{"formula": "USbTe", "sg": "#129", "xc": "HSE03", "net magnetic moment per formula unit [μB]": 2.69}